Computed values

## orthorhombic BeSiN2 [#33], (010) surface
HSE06, as a correction to r²SCAN+rVV10 results
surface HSE06 ionisation potential (IP) for the lowest-energy facet: 7.57 eV
surface electron affinity χ calculated with HSE06: 1.08 eV